1. Li<sub>7</sub>In in P-1: HISS computed energy band gap 0.0 eV
2. tetragonal Br₂PSbSr₄ in I-4m2, 4 GPa: DFT-LDA computed energy band gap 0.6 eV
3. Ag<sub>8</sub>CuBi<sub>3</sub> in P3m1: DFT (PBEsol) computed energy band gap 0.0 eV
4. Cu<sub>2</sub>AsF<sub>6</sub> in C2/c: r²SCAN+U+rVV10 computed energy band gap 0.0 eV